Calculations on TiZrSi$_2$O$_8$ (P$\bar{4}$m2, tetragonal) with GGA-PBEsol yield a unit-cell volume (12 atoms) of 263.6 Å³.
Calculations on Sn$_6$SiO$_8$ (F$\bar{4}$3m, cubic) with SevenNet-0 (machine-learned potential) yield a unit-cell volume of 1132 Å³ and a number of atoms in the cell of 60.
With r2SCAN meta-GGA, we obtain for In$_4$RhLa (Cmcm, orthorhombic) a unit-cell volume of 570.0 Å³ and a number of atoms in the cell of 24.
With r2SCAN meta-GGA, we obtain for AlScO$_3$ (R32, rhombohedral) a unit-cell volume (hexagonal axes) of 301.8 Å³ and a number of formula units Z of 6.
With r2SCAN meta-GGA, we obtain for InLi$_3$As$_2$ (Ibam, orthorhombic) a unit-cell volume (Z = 4) of 480.5 Å³.
With HISS, we obtain for ScYCS (P$\bar{6}$m2, hexagonal) a unit-cell volume (8 atoms) of 136.7 Å³ and a volume per atom of 17.09 Å³.
Calculations on CoNi3Si4 (Pmc21) with SevenNet-l3i5 (machine-learned potential) yield a unit-cell volume of 193.1 Å³ and a number of formula units Z of 2.
Calculations on rock-salt BaTe with HSE06 hybrid DFT yield a unit-cell volume (8 atoms) of 349.6 Å³.
Calculations on CrTa4Se4 (Pbam) with r2SCAN+rVV10 yield a unit-cell volume (Z = 4) of 806.4 Å³.
Calculations on Hg5ZnS2Te4 (P3m1) with PET-MAD-S 1.6 (machine-learned potential) yield a unit-cell volume of 373.1 Å³, a number of formula units Z of 1 and a volume per atom of 31.09 Å³.
With vdW-DF3-opt2, we obtain for Al$_2$Ag$_2$NiRhTi$_2$ (P$\bar{4}$m2, tetragonal) a unit-cell volume (Z = 1) of 118.8 Å³.
With GGA-PBEsol, we obtain for Nb4CoRu3Al2 (C2) a unit-cell volume of 311.5 Å³, a number of atoms in the cell of 20 and a volume per atom of 15.57 Å³.
Calculations on Hf$_5$C$_2$Ge$_2$Sn (R3m, rhombohedral) with HSE06 hybrid DFT yield a unit-cell volume (hexagonal axes, Z = 3) of 616.9 Å³ and a volume per atom of 20.56 Å³.
Calculations on AlMnCu$_2$Se$_4$ (I$\bar{4}$, tetragonal) with HSE06 hybrid DFT yield a unit-cell volume (16 atoms) of 360.3 Å³.
With r2SCAN+rVV10, we obtain for As$_4$S$_5$ (P2$_1$/m, monoclinic) a unit-cell volume of 454.5 Å³ and a number of atoms in the cell of 18.
With GGA-PBEsol, we obtain for In$_3$ScCa$_2$O$_8$ (Cm, monoclinic) a unit-cell volume (Z = 2) of 346.0 Å³ and a volume per atom of 12.36 Å³.